Calculated properties

| formula | symmetry | case | method | lattice thermal conductivity within one 100 nm grain (a) [W/(m K)] | lattice thermal conductivity within one 100 nm grain (b) [W/(m K)] | lattice thermal conductivity within one 100 nm grain (c) [W/(m K)] |
|---|---|---|---|---|---|---|
| Ba3MnSb2O9 | C2/c | at 300 K | r²SCAN+U | 1.5 | 1.5 | 1.6 |
| Ag$_2$BiInS$_4$ | No. 31 | T/K = 300 | r²SCAN+rVV10 | 0.64 | 0.30 | 0.38 |
| InCrO3 | Pnma | at 600 K | r²SCAN+U | 2.1 | 1.9 | 1.8 |
| Bi(SeO$_3$)Cl | No. 62 | T/K = 300 | DFT (r2SCAN) | 0.89 | 1.2 | 0.67 |
| Ba$_6$ZnRu$_2$O$_{12}$ | No. 12 | T/K = 600 | DFT (r2SCAN) | 1.6 | 1.8 | 1.5 |
| Li$_2$TeO$_4$ | No. 91 | T/K = 300 | DFT (r2SCAN) | 2.8 | 2.8 | 2.9 |
| Mg$_2$C$_3$ | No. 12 | T/K = 300 | DFT (r2SCAN) | 11 | 9.0 | 9.8 |
| YMoN$_3$ | No. 15 | T/K = 600 | DFT (r2SCAN) | 2.3 | 1.9 | 3.8 |